* NpHS [P$\bar{6}$m2, #187]: r2SCAN quadrupole coupling size (S) 2.51 MHz, highest NQR line (S) 1.26 MHz
* pyrochlore Y$_2$V$_2$O$_7$, at 1.5 gigapascals: HSE06 largest spin moment on one atom 0.998 μB
* scandium zirconium rhodium telluride (Sc$_3$Zr$_3$RhTe$_2$) [P$\bar{6}$2m, #189]: r2SCAN electrons per atom (filled shells, Sc 3d) 1.9, band centre from the Fermi level (filled shells, Sc 3d) -1.52 eV, electrons per atom (filled shells, Zr 4d) 3.2, band centre from the Fermi level (filled shells, Zr 4d) -1.74 eV, electrons per atom (filled shells, Rh 4d) 8.2, band centre from the Fermi level (filled shells, Rh 4d) -3.31 eV
* Sc3ZrB8 [P6/mmm]: r2SCAN states at the Fermi level per eV per atom of its element (Sc 3d) 0.53, states at the Fermi level per eV per atom of its element (Zr 4d) 0.31, states at the Fermi level per eV per atom of its element (B 2p) 0.10
* AcNbO4 [P21/c]: r2SCAN net moment 0.0 μB per atom
* Li2Ba2Sr2Sc2HfO8Te2 [I4/mmm]: HSE06 calculated band gap 3.3 eV
* cadmium manganese tin chloride (CdMn$_2$SnCl$_8$) [P2/m, #10]: r2SCAN+U+rVV10 electrons per atom (filled shells, Cd 4d) 10, band centre from the valence band top (filled shells, Cd 4d) -8.11 eV, electrons per atom (filled shells, Mn 3d) 5.2, band centre from the valence band top (filled shells, Mn 3d) -3.60 eV, electrons per atom (filled shells, Sn 5s) 2.0, band centre from the valence band top (filled shells, Sn 5s) -4.56 eV
* strontium vanadium oxide (Sr$_2$V$_3$O$_9$) [Cc, #9]: r2SCAN+U elastic constant (C11) 175 GPa, elastic constant (C12) 54.8 GPa, elastic constant (C13) 68.7 GPa, elastic constant (C22) 191 GPa, elastic constant (C23) 62.7 GPa, elastic constant (C33) 104 GPa